compound  space group  theory  remark  result
HfS₆Zr₂  C2/m  r2SCAN  -  unit cell volume 413.7 Å³; number of formula units Z 2
TiS₂ (titanium disulphide)  P2₁/m  PBE  -  unit cell volume 107.3 Å³; number of atoms in the cell 6
AuLiNi₆Pt₄  I4/mmm  HSE12s  doubtful  unit cell volume 335.4 Å³; number of formula units Z 2
As₂In₅PSb₂  Imm2  PET-MAD-S 1.6 (machine-learned potential)  -  unit cell volume 604.8 Å³; number of formula units Z 2
NaNi₂O₄  C2/m  r2SCAN  -  unit cell volume (Z = 2) 150.9 Å³
Ag₄InSn₃Sr₂  P4̄m2  r2SCAN  -  unit cell volume 253.5 Å³; number of formula units Z 1
Co2Ni3Si10  Immm  PBEsol  -  unit cell volume 380.7 Å³; number of atoms in the cell 30; volume per atom 12.69 Å³
In₃Se₂  Fdd2  PET-MAD-S 1.6 (machine-learned potential)  -  unit cell volume (Z = 8) 1052 Å³; volume per atom 26.31 Å³
AgGaO₈Se₂  C2/m  LDA  -  unit cell volume 303.4 Å³; number of formula units Z 2
Ga₂PdY₂  P4/mbm  r2SCAN  -  unit cell volume 210.0 Å³; number of atoms in the cell 10
ordered In₀.₅Ga₀.₅S  P6₃mc  r2SCAN+rVV10  -  unit cell volume (8 atoms) 191.2 Å³
AlTi3N5  P63/mmc  r2SCAN  -  unit cell volume (18 atoms) 196.4 Å³; volume per atom 10.91 Å³
Hf₃Si₄Ti  Cmmm  MACE-MPA-0 (machine-learned potential)  -  unit cell volume 292.1 Å³; number of formula units Z 2; volume per atom 18.25 Å³
BaCaSn  Pnma  r2SCAN  -  unit cell volume (12 atoms) 457.8 Å³
Tl2WF6  I4/mmm  r2SCAN+rVV10  -  unit cell volume (Z = 2) 309.1 Å³; volume per atom 17.17 Å³
O₁₆Sn₈TaTi₃  C222  r2SCAN+U  -  unit cell volume 884.8 Å³; number of formula units Z 2
MgInBi  F-43m  PBEsol  -  unit cell volume (12 atoms) 343.8 Å³
MgZr₂  R3̄m  r2SCAN  -  unit cell volume (hexagonal axes, Z = 3) 211.7 Å³
ordered PbZr₀.₅Ti₀.₅O₃  P4mm  PBEsol  -  unit cell volume (10 atoms) 135.3 Å³
L10 AgPd  P4/mmm  PBE  -  unit cell volume 32.90 Å³; number of formula units Z 1; volume per atom 16.45 Å³
Nb₉Te₈  P1  r2SCAN  -  unit cell volume (Z = 1) 412.4 Å³
O₇SrTi₂Zr  C2  PBEsol  -  unit cell volume (22 atoms) 319.4 Å³; volume per atom 14.52 Å³
GeHfO₈Si₂  Pmmm  SevenNet-0 (machine-learned potential)  -  unit cell volume (Z = 1) 115.9 Å³
RhPS  P213  r2SCAN+rVV10  -  unit cell volume 180.4 Å³; number of atoms in the cell 12; volume per atom 15.03 Å³